First-principles data

1. Bi(0001) on SrHfO3(001) (orthorhombic perovskite structure): r2SCAN+rVV10 spacing 2.42 Å
2. Ga$_{3}$La (space group No. 12), (010) surface, 10.6 Å film: HSE06 (remark: doubtful: it includes the strain energy of another functional's geometry) surface energy 1.0 J/m2
3. AlSnIr$_{2}$Fe$_{2}$Ti$_{2}$ (space group No. 115), -3% uniaxial strain along [110]: HSE06 density of states within about 0.2 eV of the Fermi level 0.115 states/eV per atom, spin polarisation near the Fermi level 87.44 %, largest spin moment on one atom 1.071 μB, uniaxial stress, positive in tension -9.650 GPa
4. LaLuB$_{2}$O$_{6}$ (space group No. 2), (2$\bar{1}$0) surface: r²SCAN (remark: perhaps lowered by a distortion) surface energy 0.7 J/m2